DFT results

| Crystal | Space group | Theory | Hull distance [meV/atom] | Atomisation energy per atom [eV atom⁻¹] | D_calc [g/cc] |
|---|---|---|---|---|---|
| C10H6N2S3 | P21 | r2SCAN+rVV10 | 274 | 5.12 | 1.69 |